First-principles data

## Ni₄TiSc₃ in P4/mmm, #123
r2SCAN results
plasma frequency ωp: 4.74 eV
r.m.s. Fermi speed: 4.50 ×10⁵ m/s
ρλ: 10.3 ×10⁻¹⁶ Ω m²
smallest principal plasma frequency: 2.88 eV
plasma frequency along the direction where it is highest: 5.43 eV
figure of merit ρλ along the optimal transport axis: 8.06 ×10⁻¹⁶ Ω m²

## Cu₂F₃ in Imm2, #44
r2SCAN+U results
real part of the dielectric function at 633 nm: 2.9
optical dielectric constant (imaginary part, 633 nm): 0.99